Computed values

AlCaSiZn2 [I-4m2], neutral antisite Zn on the Si sublattice, 25-atom supercell, referenced to the pure elements
functional: DFT-PBEsol
energy of formation: 0.00 eV